Calculated properties

formula  symmetry  system  measured  method  remark  result
hexagonal VP(10-10)/chalcopyrite ZnSnSb2(100) Schottky contact  -  -  -  r2SCAN+rVV10 with HSE06 band edges  this method failed a lab check: a barrier's change between two metals on one substrate  electron barrier height 0.264 eV; hole barrier height 0.0984 eV
ZrWMo14  Cmmm  -  -  r²SCAN  -  shortest Mo–Mo distance 2.69 Å; minimum tungsten–molybdenum bond distance d_min 2.75 Å; minimum zirconium–molybdenum bond distance d_min 2.75 Å
CrSr2SbO6  No. 87  -  -  r2SCAN+U  -  spacing between the uppermost valence band and the next one of like spin 0.14 eV
IrCr2  No. 63  -3% biaxial strain in the (001) plane  -  r²SCAN  -  cell length a 2.589 Å; cell parameter along the b axis 13.35 Å; lattice parameter c 4.252 Å; calculated density 13.39 g/cm³; average nearest-neighbor distance ⟨dNN⟩ 2.552 Å; shortest Cr–neighbor distance in the first coordination shell 2.536 Å
cadmium silicon phosphide  No. 122  H_i defect  -  DD-RSH-CAM  -  (1-/1+) thermodynamic transition level above the valence band edge 1.52 eV; (1-/1+) thermodynamic transition level below the conduction band edge 0.52 eV
GaAlAs2  P2/m  on the lattice of GaAlP2  -  r2SCAN+rVV10  -  computed band-gap energy 0.15 eV
lanthanum dicarbide  No. 225  -  -  HSE06  -  D(E) averaged from about 0.2 eV below to about 0.2 eV above EF 0.715 states/eV per atom; mean Fermi velocity ⟨vF⟩ 6.371 10⁵ m/s
V5S4 (110) surface  No. 87  -  -  r²SCAN  -  ΔE_ads of undissociated N2 at the r²SCAN level -0.65 eV
AuAgCa  No. 62  -  -  r²SCAN  -  real permittivity ε′ at 633 nm -7.3; imaginary dielectric function ε2(633 nm) 18
AlCo5IrMo  No. 38  -1.5% biaxial strain in the (100) plane, other dimensions held  -  HSEsol  doubtful: the average over energy may be far from the value at the Fermi level itself, and can even change the other way  D(E) averaged from about 0.2 eV below to about 0.2 eV above EF 0.499 states/eV per atom
Th2TlH4  I4/mcm  -  -  r²SCAN  -  CIELAB lightness L* 79; a* value -2; yellowness (b*) 6; C* (CIELAB color) 7
VHf2S2Se3Te  No. 8  -  -  r2SCAN+D3(BJ)  -  average volume per atom 23.6 A^3/atom
V3ZrC4  No. 25  -  -  optB86b-vdW  doubtful: it includes the strain energy of another functional's geometry  formation energy -0.01 eV per atom
Al2TeS2  No. 109  -  -  r²SCAN  -  high-frequency dielectric constant ε∞ (r2SCAN) 5.20
MnCuLiO4  No. 74  -  -  r2SCAN+U  -  energy above the convex hull 22 meV/atom; calculated density 4.62 g/cm³
Ir2NiMo  No. 59  -  -  r²SCAN  -  reflectivity at 450 nm 67 %; reflectivity at 550 nm 63 %; reflectivity at 633 nm 62 %; reflectivity at 650 nm 62 %
TaGaPtO6  No. 102  -  -  r²SCAN  -  electron mass m* in the basal (ab) plane 0.52 m0; electron m* (∥ c) 1.1 m0
PtTeCl2  No. 11  -  -  r2SCAN+rVV10  -  Cl 3p PDOS per atom integrated over occupied states 5.4; occupied Cl 3p band center relative to the valence band maximum -2.63 eV
Fe2TaHf  No. 123  -  -  r²SCAN  -  formation energy -0.09 eV per atom
MoFeCa2O6  No. 12  -  -  r2SCAN+U shifted to the HSE06 gap  -  RI at 589 nm (along c) 1.52; RI at 589 nm (along b) 1.72; index of refraction for 589 nm light polarized perpendicular to the bc-plane 2.54
Sc6TeO12  R-3  Sb on Te's site, in the growth that favours it most  -  r2SCAN with HSE06 band edges  further charges may be stable  defect formation energy ΔHD,q (q = -1, EF = EV) 2.44 eV
tetragonal thallium indium ditelluride  -  -  Debye temperature = 148 K (TlSe type)  r2SCAN+rVV10  -  max. phonon frequency 189 cm^-1; phonon band center 83 cm^-1; Debye temperature from the mean lattice vibrational frequency 160 K; maximum phonon gap 16 cm^-1; zero-point vibrational energy 15.5 meV/atom; specific isochoric heat capacity cv at T = 298 K 0.171 J/(g K)
In4ScY5  No. 123  -  -  r²SCAN  -  average volume per atom 27.1 A^3/atom
Zn4ZrSc5 (001) surface  No. 123  Sc termination above Zn, Sc and Zn  -  r²SCAN  -  work function Φ 3.33 eV